## CsSbF$_{6}$ (R$\bar{3}$)
r²SCAN results
bulk modulus B$_{0}$: 15 GPa

## Zr$_{6}$RuAl$_{2}$ (P$\bar{6}$2m)
r²SCAN results
bulk modulus B$_{0}$: 111 GPa

## AgZnCdTlS$_{4}$ (Ama2)
PET-OMat-S+D3(BJ) (machine-learned potential) results
bulk modulus B$_{0}$: 58 GPa

## HfMnSb$_{2}$ (P$\bar{3}$m1)
r²SCAN results
bulk modulus B$_{0}$: 68 GPa